formula; symmetry; functional; result
half-Heusler LiMgBi; -; PET-OMAD-S (machine-learned potential); "lowest ω_opt(Γ) (< 0 if imaginary) 197.4 cm^-1; isotropically averaged linear thermal expansion coefficient (TEC) at 300 K 15.61 10⁻⁶/K; thermodynamic Grüneisen parameter γth at 300 K 0.986; Cp(300 K) 70.89 J/(mol K); entropy (298.15 K) 107.34 J/(mol K)"
monoclinic Sn2HfSiO8; C2/m; DFT-r2SCAN; "lowest ω_opt(Γ) (< 0 if imaginary) 78.38 cm^-1; isotropically averaged linear thermal expansion coefficient (TEC) at 300 K 3.222 10⁻⁶/K; thermodynamic Grüneisen parameter γth at 300 K 0.808; Cp(300 K) 213.0 J/(mol K); entropy (298.15 K) 193.2 J/(mol K)"
HfB; Cmcm; DFT-r2SCAN; "lowest ω_opt(Γ) (< 0 if imaginary) 168.0 cm^-1; isotropically averaged linear thermal expansion coefficient (TEC) at 300 K 5.830 10⁻⁶/K; thermodynamic Grüneisen parameter γth at 300 K 1.403; Cp(300 K) 40.12 J/(mol K); entropy (298.15 K) 43.80 J/(mol K)"
BTaO4; I41/amd; DFT-r2SCAN; "lowest ω_opt(Γ) (< 0 if imaginary) 162.5 cm^-1; isotropically averaged linear thermal expansion coefficient (TEC) at 300 K 2.909 10⁻⁶/K; CTE perpendicular to c at 300 K 2.962 10⁻⁶/K; CTE ∥ c at 300 K 2.802 10⁻⁶/K; thermodynamic Grüneisen parameter γth at 300 K 0.930; Cp(300 K) 89.16 J/(mol K)"
monoclinic BeCuAlSe3; Cm; DFT-PBEsol; "lowest ω_opt(Γ) (< 0 if imaginary) 68.48 cm^-1; isotropically averaged linear thermal expansion coefficient (TEC) at 300 K 6.799 10⁻⁶/K; thermodynamic Grüneisen parameter γth at 300 K 0.825; Cp(300 K) 132.66 J/(mol K); entropy (298.15 K) 179.22 J/(mol K)"
Ag2O3; Fdd2; DFT-PBEsol; "lowest ω_opt(Γ) (< 0 if imaginary) 104.5 cm^-1; isotropically averaged linear thermal expansion coefficient (TEC) at 300 K 6.640 10⁻⁶/K; thermodynamic Grüneisen parameter γth at 300 K 0.599; Cp(300 K) 98.15 J/(mol K); entropy (298.15 K) 105.55 J/(mol K)"
3R-ScCuO2; -; DFT-r2SCAN; "lowest ω_opt(Γ) (< 0 if imaginary) 133.3 cm^-1; CTE perpendicular to c at 300 K 5.701 10⁻⁶/K; CTE ∥ c at 300 K -1.177 10⁻⁶/K; thermodynamic Grüneisen parameter γth at 300 K 0.574; Cp(300 K) 78.24 J/(mol K); entropy (298.15 K) 85.72 J/(mol K)"
orthorhombic AuPd2; Immm; DFT-PBEsol; "lowest ω_opt(Γ) (< 0 if imaginary) 105.1 cm^-1; isotropically averaged linear thermal expansion coefficient (TEC) at 300 K 11.04 10⁻⁶/K; thermodynamic Grüneisen parameter γth at 300 K 2.388; Cp(300 K) 76.35 J/(mol K); entropy (298.15 K) 116.79 J/(mol K)"
monoclinic GaAl3PN3; Pm; DFT-PBEsol; "lowest ω_opt(Γ) (< 0 if imaginary) 146.9 cm^-1; isotropically averaged linear thermal expansion coefficient (TEC) at 300 K 3.491 10⁻⁶/K; thermodynamic Grüneisen parameter γth at 300 K 0.673; Cp(300 K) 142.96 J/(mol K); entropy (298.15 K) 121.04 J/(mol K)"
monoclinic MoAsP; C2/m; DFT-PBEsol; "lowest ω_opt(Γ) (< 0 if imaginary) 147.1 cm^-1; isotropically averaged linear thermal expansion coefficient (TEC) at 300 K 7.448 10⁻⁶/K; thermodynamic Grüneisen parameter γth at 300 K 1.548; Cp(300 K) 68.61 J/(mol K); entropy (298.15 K) 76.65 J/(mol K)"
tetragonal SnP; I4mm; DFT-r2SCAN; "lowest ω_opt(Γ) (< 0 if imaginary) 197.7 cm^-1; isotropically averaged linear thermal expansion coefficient (TEC) at 300 K 10.77 10⁻⁶/K; CTE perpendicular to c at 300 K 15.16 10⁻⁶/K; CTE ∥ c at 300 K 1.990 10⁻⁶/K; thermodynamic Grüneisen parameter γth at 300 K 1.158; Cp(300 K) 47.70 J/(mol K)"
HfAuGa; F-43m; DFT-PBEsol; "lowest ω_opt(Γ) (< 0 if imaginary) 157.0 cm^-1; isotropically averaged linear thermal expansion coefficient (TEC) at 300 K 7.836 10⁻⁶/K; thermodynamic Grüneisen parameter γth at 300 K 1.611; Cp(300 K) 72.69 J/(mol K); entropy (298.15 K) 112.23 J/(mol K); birefringence n∥ − n⊥ relative to the optic axis 0.000"